a model fitted to full electron-phonon transport (PBEsol, on bands fitted to HSE06's) gives Al4CON2 (space group I-42m) a maximum n-type power factor (direction-averaged, from a model fitted to full matrix elements) of 13 μW/(cm K²).
a model fitted to full electron-phonon transport (PBEsol, on bands fitted to HSE06's) gives TmBiO3 (space group R-3) (carriers: electrons) a maximum n-type power factor (direction-averaged, from a model fitted to full matrix elements) of 3.0 μW/(cm K²).
a model fitted to full electron-phonon transport (PBEsol, on bands fitted to HSE06's) gives ordered ZnTe0.5S0.5 (space group I-42d) a maximum n-type power factor (direction-averaged, from a model fitted to full matrix elements) of 5.8 μW/(cm K²).